Calculated properties

compound; symmetry; system; functional; remark; result
Ag2HgGeS4; I-42m; Al on Ge's site; HSE06; further charges may be stable; "(+1/−1) thermodynamic transition level above the valence band edge 0.12 eV; (+1/−1) thermodynamic transition level below the conduction band edge 1.10 eV"
CuAu; Imma; -; r²SCAN; -; Fermi-level DOS including spin-orbit effects 0.26 per eV per atom